Calculated properties

Compound	Symmetry	System	Functional	Result
I4mm BaSrTi2O6 (100) [perovskite (110)]/Pnma GeSe (001) heterostructure	-	-	r2SCAN+rVV10 with HSE06 band edges	hole barrier from the film into the substrate -2.66 eV; electron barrier from the substrate into the film -0.68 eV
B2 ruthenium monosilicide	-	-	optB88-vdW	density of states within about 0.4 eV of the Fermi energy 0.159 states/eV per atom
cubic Ra2LuNbO6	Fm-3m, no. 225	-	r2SCAN meta-GGA	convex hull distance ΔE_hull 0.0 meV atom⁻¹; cohesive energy Ec 6.41 eV per atom; crystal density 8.92 g/cm³; ΔHf (incl. SOC) -3.334 eV per atom
L12 LaPd3	Pm-3m	-	r2SCAN meta-GGA	La-projected mean phonon frequency 115 cm-1; Pd-projected mean phonon frequency 105 cm-1
trigonal SrCaAu2Al2	P-3m1, no. 164	-	DFT (PBEsol)	volume 23 A^3/atom
Na4HgP2	R-3m	(11-20) surface, 7.5 Å film	revTPSS	surface electron affinity (EA) 2.8 eV
TiMo2Pt2Al3	P4mm	-	r2SCAN+SOC	density of states within about 0.2 eV of the Fermi energy 0.487 states/eV per atom
monoclinic TlH2Br3	C2/c, no. 15	-	r2SCAN+rVV10	Vzz(Tl) -6.54 ×10²¹ V/m²; EFG asymmetry (Tl) 0.65; Vzz(H) 0.92 ×10²¹ V/m²; EFG asymmetry (H) 0.04; magnitude of the H quadrupole coupling constant 0.064 MHz; highest-frequency H NQR line 0.048 MHz
tetragonal aluminum arsenide (AlAs)	P4_2/mnm, no. 136	-	r2SCAN meta-GGA	electron effective mass mn* (density of states) 0.49 m₀; conduction band effective density of states Nc at 300 K 8.7e+18 cm⁻³; energy difference between the first and second conduction bands 0.00 eV; mh* 0.48 m₀; effective hole mass for density of states calculations 1.4 m₀; effective density of states for holes at T = 300 K 4.2e+19 cm⁻³
hexagonal SrPt3Ge2	P6_3/mmc, no. 194	-	r2SCAN meta-GGA	interband contribution to ε2 at 0.5 eV 45; interband contribution to ε2 at 0.75 eV 19; interband contribution to ε2 at 1 eV 13; interband contribution to ε2 at 1.25 eV 12; interband contribution to ε2 at 1.5 eV 7.9; interband contribution to ε2 at 2 eV 9.4
Co (0001) on SrO (001)	-	-	r2SCAN+rVV10	interfacial distance 2.53 angstrom
monoclinic Ca3Pd7Ge4	C2/m, no. 12	-	r2SCAN meta-GGA	minimum palladium–germanium bond distance d_min 2.49 angstrom; minimum calcium–germanium bond distance d_min 2.99 angstrom; minimum calcium–palladium bond distance d_min 2.99 angstrom
CsVF4	P2/c	-	r2SCAN+U	B/G 1.60; longitudinal acoustic velocity 4.08 km/s; transverse sound velocity 2.39 km/s; vm 2.65 km/s; ΘD 309 K; minimum lattice thermal conductivity 0.76 W/mK
Ni9GaSn2	P4/mmm	-	r2SCAN meta-GGA	minimum nickel–gallium bond distance d_min 2.48 angstrom; smallest nickel–nickel separation d_min 2.48 angstrom; minimum nickel–tin bond distance d_min 2.58 angstrom
orthorhombic NbTaMo4	Cmmm, no. 65	-	DFT (PBEsol)	density of states within about 0.2 eV of the Fermi energy 0.444 states/eV per atom; Hill shear modulus 110.7 GPa; Hill-averaged Young's modulus 289.9 GPa; polarization-averaged intraband plasma energy 7.107 eV; direction-averaged ρλ 8.672 10⁻¹⁶ Ω m²; Poisson's ratio νH in the Hill approximation 0.309
orthorhombic CsLiThTe3	Cmcm, no. 63	-	r2SCAN+rVV10	Te 5s-band center vs. VBM (occupied states) -9.66 eV; 5p-projected electron count per Te site in the occupied bands 4.7; Te 5p-band center vs. VBM (occupied states) -1.17 eV